compound, case, functional, remark, result
"Sc in place of Co at the interface of CoSi2(001) on Si(001), with half a plane of Co", 1.69×10¹⁴ per cm², HSE06 hybrid DFT, another sort of site lies lower; the contact is strongly strained; a lone dopant may differ; an idealized interface; the same calculation in r2SCAN failed its lab check, dopant energy at the interface relative to that in bulk CoSi2 -2.57 eV
Pt-for-Ti substitution at the C49-TiSi2(010)//Si(001) interface, impurity sheet density 1.69×10¹⁴ cm⁻², HSE06 hybrid DFT, another sort of site lies lower; the contact is strongly strained; an idealized interface; the same calculation in r2SCAN failed its lab check, segregation energy from bulk C49-TiSi2 -2.54 eV
interstitial copper at the interface of Si0.75Ge0.25 grown on (110)-oriented silicon, impurity sheet density 0.6×10¹⁴ cm⁻², r2SCAN meta-GGA, the alloy is an ordered stand-in, segregation energy from bulk Si -0.02 eV; dopant energy at the interface relative to that in bulk Si0.75Ge0.25 -0.08 eV
"CoSi2(001) film on Si0.5Ge0.5(001) substrate, La on the Co site at the interface", impurity sheet density 1.62×10¹⁴ cm⁻², r2SCAN meta-GGA, another sort of site lies lower; the contact is strongly strained; a lone dopant may differ; an idealized interface; this method failed its lab check, dopant energy at the interface relative to that in bulk CoSi2 -2.98 eV
Si substituting for Ga at the Pt(311)/GaN(10-10) interface, impurity sheet density 2.02×10¹⁴ cm⁻², HSE06 hybrid DFT, the reference site may not be converged; a lone dopant may differ; an idealized interface; the same calculation in r2SCAN failed its lab check on Si and Ge, dopant energy at the interface relative to that in bulk GaN -2.00 eV
B in place of Si at the interface of CoSi2(110) on Si(110), 1.59×10¹⁴ per cm², HSE06 hybrid DFT, another sort of site lies lower; the contact is strongly strained; the reference site may not be converged; an idealized interface; the same calculation in r2SCAN failed its lab check, segregation energy from bulk Si -0.74 eV; dopant energy at the interface relative to that in bulk CoSi2 -1.43 eV; ΔE for impurity transfer (bulk Si → bulk CoSi2) 0.69 eV
B in place of Si at the interface of ZrSi2(010) on Si(001), 1.69×10¹⁴ per cm², r2SCAN meta-GGA, the contact is strongly strained; the reference site may not be converged; a lone dopant may differ; an idealized interface; this method failed its lab check, segregation energy from bulk Si -0.66 eV; dopant energy at the interface relative to that in bulk ZrSi2 -0.68 eV; ΔE for impurity transfer (bulk Si → bulk ZrSi2) 0.02 eV
As in place of Ge or Si at the interface of Ti5Si3(0001) on Si0.5Ge0.5(111), 1.88×10¹⁴ per cm², HSE06 hybrid DFT, another sort of site lies lower; the contact is strongly strained; the reference site may not be converged; an idealized interface; the same calculation in r2SCAN failed its lab check, dopant energy at the interface relative to that in bulk Si0.5Ge0.5 -1.45 eV; dopant energy at the interface relative to that in bulk Ti5Si3 -0.25 eV; E(dopant in Ti5Si3) − E(dopant in Si0.5Ge0.5) -1.21 eV
Sn in place of Si at the interface of TiN(001) on Si(001), 1.35×10¹⁴ per cm², r2SCAN meta-GGA, an idealized interface; this method failed its lab check, segregation energy from bulk Si -0.48 eV; n-SBH shift relative to the undoped interface -0.01 eV